Q: What does r2SCAN+rVV10 with HSE06 band edges give for cubic MgTe₂(100) contacted by β-W(100) (remark: this method failed a lab check: a barrier's change between two metals on one substrate)?
A: The Schottky barrier Φn is 1.38 eV and the Schottky barrier Φp is 0.364 eV.

Q: What does r2SCAN+rVV10 with HSE06 band edges give for P-3m1 Ta2C(10-10) on P41212 TeO2(101) (remark: this method failed a lab check: a barrier's change between two metals on one substrate)?
A: The Schottky barrier Φn is 1.92 eV and the Schottky barrier Φp is 2.20 eV.

Task: estimate the r2SCAN with HSE06 band edges result for an YIn/AlGaN₂(10-10) Schottky junction (remark: this method failed its lab check).
Answer: Schottky barrier Φn 2.16 eV and Schottky barrier Φp 2.02 eV

Q: What does r2SCAN+rVV10 with HSE06 band edges give for orthorhombic YAlO₃(001) contacted by fcc Rh(110) (remark: this method failed a lab check: a barrier's change between two metals on one substrate)?
A: The Schottky barrier Φn is 4.42 eV and the Schottky barrier Φp is 2.94 eV.

Task: estimate the r2SCAN+rVV10 with HSE06 band edges result for marcasite-type OsSb₂(010) contacted by orthorhombic Pd₃S(110), coincidence cell 4 (remark: this method failed a lab check: a barrier's change between two metals on one substrate).
Answer: Schottky barrier Φn -0.0232 eV and Schottky barrier Φp 0.908 eV

Task: estimate the r2SCAN+rVV10 with HSE06 band edges result for orthorhombic BaCu₂Se₂(101) contacted by hexagonal LaGa₂(0001) (remark: this method failed a lab check: a barrier's change between two metals on one substrate).
Answer: Schottky barrier Φn 0.53 eV and Schottky barrier Φp 1.16 eV

Experimentally, Au on GaP has a Schottky barrier for electrons of 1.3 eV (300 K, n-type, chemically etched surface, I-V) and a Schottky barrier for holes of 0.96 eV (excess group-V element expected at interface).
Q: What does r2SCAN+rVV10 with HSE06 band edges give for cubic GaP(110) contacted by fcc Au(111), coincidence cell 3 (remark: this method failed a lab check: a barrier's change between two metals on one substrate)?
A: The Schottky barrier Φn is 1.36 eV and the Schottky barrier Φp is 0.857 eV.

Task: estimate the r2SCAN+rVV10 with HSE06 band edges result for hexagonal SrP(10-10) contacted by bcc Ta(100) (remark: this method failed a lab check: a barrier's change between two metals on one substrate).
Answer: Schottky barrier Φn 0.26 eV and Schottky barrier Φp 0.88 eV

Task: estimate the r2SCAN with HSE06 band edges result for a ScCo₂/c-BN(110) Schottky junction (remark: this method failed its lab check).
Answer: Schottky barrier Φn 2.56 eV and Schottky barrier Φp 3.22 eV

Task: estimate the r2SCAN+rVV10 with HSE06 band edges result for rock-salt MgO(100) contacted by orthorhombic SrNbO₃(010) (remark: this method failed a lab check: a barrier's change between two metals on one substrate).
Answer: Schottky barrier Φn 2.59 eV and Schottky barrier Φp 4.10 eV

Q: What does r2SCAN+rVV10 with HSE06 band edges give for orthorhombic CoAsS(010) contacted by cubic YB₁₂(100) (remark: this method failed a lab check: a barrier's change between two metals on one substrate)?
A: The Schottky barrier Φn is 0.53 eV and the Schottky barrier Φp is 1.25 eV.

Task: estimate the r2SCAN with HSE06 band edges result for an In/β-Ga₂O₃(001) Schottky junction (remark: this method failed its lab check).
Answer: Schottky barrier Φn 1.33 eV and Schottky barrier Φp 2.86 eV